Computed values

Within DFT (r2SCAN), ScZr₃Mn₈ [Cm] is found to have a mean Bader charge (Sc) of 1.44 e, a mean Bader charge (Zr) of 1.14 e and a mean Bader charge (Mn) of -0.61 e.
Within DFT (r2SCAN), YPd₂Ge₂ [P4/nmm] is found to have a mean Bader charge (Y) of 1.79 e, a mean Bader charge (Pd) of -0.83 e and a mean Bader charge (Ge) of -0.07 e.
Ni₆SiAs [P4/mmm] was studied in DFT (r2SCAN), where its mean Bader charge (Ni) equals -0.05 e, its mean Bader charge (Si) equals 0.45 e and its mean Bader charge (As) equals -0.16 e.
Within DFT (r2SCAN), ScHfCoRh [F-43m] is found to have a mean Bader charge (Sc) of 1.55 e, a mean Bader charge (Hf) of 1.48 e, a mean Bader charge (Co) of -1.05 e and a mean Bader charge (Rh) of -1.98 e.
C₁₅H₁₇F₂NO₂ [P2₁] was studied in r²SCAN+rVV10, where its mean Bader charge (C) equals 0.24 e, its mean Bader charge (H) equals 0.07 e, its mean Bader charge (O) equals -1.15 e, its mean Bader charge (N) equals -1.10 e and its mean Bader charge (F) equals -0.69 e.
C₁₆H₈BrClF₃NO [P-1] was studied in r²SCAN+rVV10, where its mean Bader charge (C) equals 0.25 e, its mean Bader charge (H) equals 0.08 e, its mean Bader charge (O) equals -1.13 e, its mean Bader charge (N) equals -1.23 e, its mean Bader charge (Br) equals 0.00 e and its mean Bader charge (Cl) equals -0.24 e.
Y₄MgMn₃O₁₂ [P-1] was studied in r²SCAN+U, where its mean Bader charge (Y) equals 2.24 e, its mean Bader charge (Mg) equals 1.75 e, its mean Bader charge (Mn) equals 1.87 e and its mean Bader charge (O) equals -1.36 e.
Within r²SCAN+rVV10, C₁₆H₃₂O₄ [P-1] is found to have a mean Bader charge (C) of 0.24 e, a mean Bader charge (H) of 0.02 e and a mean Bader charge (O) of -1.13 e.
Within DFT (r2SCAN), Ca3MoN3 [P63/m] is found to have a mean Bader charge (Ca) of 1.41 e, a mean Bader charge (Mo) of 1.07 e and a mean Bader charge (N) of -1.74 e.
Zr₆CS₃ [P2₁/c] was studied in DFT (r2SCAN), where its mean Bader charge (Zr) equals 1.22 e, its mean Bader charge (C) equals -2.26 e and its mean Bader charge (S) equals -1.68 e.
Within r²SCAN+U+rVV10, AgMn₅Cl₁₂ [C2/m] is found to have a mean Bader charge (Ag) of 0.83 e, a mean Bader charge (Mn) of 1.45 e and a mean Bader charge (Cl) of -0.67 e.
Within DFT (r2SCAN), CrB-type YGe is found to have a mean Bader charge (Y) of 1.53 e and a mean Bader charge (Ge) of -1.53 e.